## intermetallic ScPdGa in Pnma, no. 62, neutral point defect V_Pd, μ_Pd at the Pd-rich limit
DFT (r2SCAN) results
ΔE_f without atomic relaxation: 2.59 eV
change in total magnetic moment: 0.0 μ_B